First-principles data

Compound  Space group  Theory  Remark  Result
ScAl3N4  #8  r2SCAN  signs depend on the cell's orientation  SHG tensor component d32 7.82 pm/V; SHG tensor component d31 -3.72 pm/V; SHG tensor component d13 3.04 pm/V; SHG tensor component d11 1.70 pm/V; SHG tensor component d12 1.00 pm/V; SHG tensor component d33 0.15 pm/V
WMo2Se2S4  P3m1  r2SCAN  signs depend on the cell's orientation  SHG tensor component d33 -8.07 pm/V; SHG tensor component d31 4.73 pm/V; SHG tensor component d22 -3.69 pm/V
Sr2BiVO6  #36  r2SCAN  signs depend on the cell's orientation  SHG tensor component d33 2.47 pm/V; SHG tensor component d31 -1.31 pm/V; SHG tensor component d32 -1.04 pm/V
BaMg3GeN4  #8  r2SCAN  signs depend on the cell's orientation  SHG tensor component d31 -10.1 pm/V; SHG tensor component d12 -9.65 pm/V; SHG tensor component d13 7.33 pm/V; SHG tensor component d33 -4.23 pm/V; SHG tensor component d32 -1.89 pm/V; SHG tensor component d11 1.49 pm/V
WSe2  #186  r2SCAN  signs depend on the cell's orientation  SHG tensor component d33 5.69 pm/V; SHG tensor component d31 1.48 pm/V
BaAg2GeSe2S2  #5  r2SCAN  signs depend on the cell's orientation  SHG tensor component d23 -14.2 pm/V; SHG tensor component d16 13.9 pm/V; SHG tensor component d22 8.29 pm/V; SHG tensor component d14 1.50 pm/V
SnGeSe2  Pmc21  r2SCAN  signs depend on the cell's orientation  SHG tensor component d32 32.7 pm/V; SHG tensor component d31 25.2 pm/V; SHG tensor component d33 4.73 pm/V
SiO2  #217  r2SCAN  signs depend on the cell's orientation  SHG tensor component d14 0.23 pm/V
Ba(PF6)2  #1  r2SCAN  signs depend on the cell's orientation  SHG tensor component d11 0.00 pm/V; SHG tensor component d32 0.00 pm/V; SHG tensor component d12 0.00 pm/V; SHG tensor component d13 0.00 pm/V
ZnIn2TeS3  #1  r2SCAN  signs depend on the cell's orientation  SHG tensor component d14 32.2 pm/V; SHG tensor component d11 9.71 pm/V; SHG tensor component d22 8.83 pm/V; SHG tensor component d12 8.26 pm/V; SHG tensor component d23 7.54 pm/V; SHG tensor component d32 4.04 pm/V
Na2ZnGeO4  Pc  r2SCAN  signs depend on the cell's orientation  SHG tensor component d11 -0.68 pm/V; SHG tensor component d32 -0.31 pm/V; SHG tensor component d31 0.26 pm/V; SHG tensor component d13 0.15 pm/V; SHG tensor component d12 -0.13 pm/V; SHG tensor component d33 0.03 pm/V
CuGaGeS4  #82  r2SCAN  signs depend on the cell's orientation  SHG tensor component d14 22.6 pm/V; SHG tensor component d31 7.60 pm/V
MoSeS  #187  r2SCAN  signs depend on the cell's orientation  SHG tensor component d22 -11.0 pm/V
Mg3HgO4  Pmn21  r2SCAN  signs depend on the cell's orientation  SHG tensor component d33 -8.29 pm/V; SHG tensor component d32 1.87 pm/V; SHG tensor component d31 1.86 pm/V
TiP2S6  #43  r2SCAN  signs depend on the cell's orientation  SHG tensor component d33 43.8 pm/V; SHG tensor component d32 -38.0 pm/V; SHG tensor component d31 -7.36 pm/V
Sr3La4O9  R3  r2SCAN  signs depend on the cell's orientation  SHG tensor component d11 -3.11 pm/V; SHG tensor component d33 1.16 pm/V; SHG tensor component d22 -0.36 pm/V; SHG tensor component d31 -0.30 pm/V
BaAu2SiSe4  #23  r2SCAN  signs depend on the cell's orientation  SHG tensor component d14 12.7 pm/V
SnNb2O6  R3m  r2SCAN  signs depend on the cell's orientation  SHG tensor component d33 23.1 pm/V; SHG tensor component d31 6.56 pm/V; SHG tensor component d22 -2.67 pm/V
Mg3Ga2Se6  #146  r2SCAN  signs depend on the cell's orientation  SHG tensor component d11 15.0 pm/V; SHG tensor component d33 14.2 pm/V; SHG tensor component d31 -3.78 pm/V; SHG tensor component d22 -0.01 pm/V
Y3Au3Sb4  I-43d  r2SCAN  signs depend on the cell's orientation  SHG tensor component d14 146 pm/V
BaSc2O(BO3)2  #155  r2SCAN  signs depend on the cell's orientation  SHG tensor component d11 2.75 pm/V
ZrO2  Pca21  r2SCAN  signs depend on the cell's orientation  SHG tensor component d33 9.82 pm/V; SHG tensor component d31 -5.78 pm/V; SHG tensor component d32 -3.29 pm/V
Mg2ZnAs2  #156  r2SCAN  signs depend on the cell's orientation  SHG tensor component d33 28.7 pm/V; SHG tensor component d22 10.8 pm/V; SHG tensor component d31 2.64 pm/V
rhombohedral KNbO3  -  r2SCAN  signs depend on the cell's orientation  SHG tensor component d33 18.5 pm/V; SHG tensor component d31 12.4 pm/V; SHG tensor component d22 -5.35 pm/V